DFT results

## ScV2O6 [Cm, No. 8]
G₀W₀@HSE06 results
G0W0/HSE06 lowest spin-allowed direct bandgap: 2.39 eV
CBM exchange splitting (G0W0, HSE06 starting point): 0.00 eV
E_g (G0W0/HSE06): 2.28 eV
splitting between majority- and minority-spin valence band edges in HSE06-based G0W0: 2.41 eV

## La2CuAl3 [Fmmm, No. 69]
r2SCAN results
volume: 24.2 Å3/atom

## GaAlP2 [P-4m2, No. 115]
r²SCAN with HSE06 band edges results
p-type Fermi-level pinning energy relative to the valence band maximum: -0.27 eV
E_C − E_F at the n-type dopability limit: -0.53 eV

## cubic perovskite RbUO3
r²SCAN+U results
abs(m_spin) on U (SOC): 0.88 μ_B